r²SCAN predicts that β-yttrium disilicate has an EFG V<sub>zz</sub> (Y) of 9.59 ×10²¹ V/m², an asymmetry parameter η of the Y EFG tensor of 0.54, an EFG V<sub>zz</sub> (Si) of 2.11 ×10²¹ V/m² and an asymmetry parameter η of the Si EFG tensor of 0.35.
r²SCAN gives MgPt<sub>6</sub>Zn<sub>5</sub> (space group Immm) an EFG V<sub>zz</sub> (Mg) of -0.78 ×10²¹ V/m², an asymmetry parameter η of the Mg EFG tensor of 0.10, a Mg NQCC (absolute value) of 3.74 MHz and a highest nuclear quadrupole resonance frequency of magnesium of 1.12 MHz.
r²SCAN predicts that Zr<sub>4</sub>Al<sub>11</sub>Ge (space group Pmmm) has an EFG V<sub>zz</sub> (Ge) of 9.48 ×10²¹ V/m², an asymmetry parameter η of the Ge EFG tensor of 0.02, a Ge NQCC (absolute value) of 44.9 MHz and a highest nuclear quadrupole resonance frequency of germanium of 7.49 MHz.
r²SCAN predicts that Sr<sub>3</sub>SmRhO<sub>6</sub> (space group R-3c) has an EFG V<sub>zz</sub> (Sr) of 4.60 ×10²¹ V/m², an asymmetry parameter η of the Sr EFG tensor of 0.93, a Sr NQCC (absolute value) of 33.9 MHz, a highest nuclear quadrupole resonance frequency of strontium of 5.24 MHz, an EFG V<sub>zz</sub> (Rh) of 3.16 ×10²¹ V/m² and an asymmetry parameter η of the Rh EFG tensor of 0.00.
r2SCAN+rVV10 predicts that Tl<sub>2</sub>AgCuI<sub>4</sub> (space group I-42m) has an EFG V<sub>zz</sub> (Tl) of -4.35 ×10²¹ V/m², an asymmetry parameter η of the Tl EFG tensor of 0.27, an EFG V<sub>zz</sub> (Ag) of -4.03 ×10²¹ V/m², an asymmetry parameter η of the Ag EFG tensor of 0.00, an EFG V<sub>zz</sub> (Cu) of -0.87 ×10²¹ V/m² and an asymmetry parameter η of the Cu EFG tensor of 0.00.
r²SCAN predicts that lanthanum hypophosphite (La(H<sub>2</sub>PO<sub>2</sub>)<sub>3</sub>) (space group P-1) has an EFG V<sub>zz</sub> (La) of -7.12 ×10²¹ V/m², an asymmetry parameter η of the La EFG tensor of 0.96, a La NQCC (absolute value) of 35.5 MHz and a highest nuclear quadrupole resonance frequency of lanthanum of 6.84 MHz.
r²SCAN predicts that CaPbTi<sub>2</sub>O<sub>6</sub> (space group Amm2) has an EFG V<sub>zz</sub> (Ti) of 3.43 ×10²¹ V/m², an asymmetry parameter η of the Ti EFG tensor of 0.11, a Ti NQCC (absolute value) of 20.5 MHz and a highest nuclear quadrupole resonance frequency of titanium of 4.38 MHz.
r²SCAN predicts that Mg<sub>2</sub>NiGa (space group P6<sub>3</sub>/mmc) has an EFG V<sub>zz</sub> (Mg) of -0.33 ×10²¹ V/m², an asymmetry parameter η of the Mg EFG tensor of 0.00, a Mg NQCC (absolute value) of 1.58 MHz, a highest nuclear quadrupole resonance frequency of magnesium of 0.474 MHz, an EFG V<sub>zz</sub> (Ni) of -0.73 ×10²¹ V/m² and an asymmetry parameter η of the Ni EFG tensor of 0.00.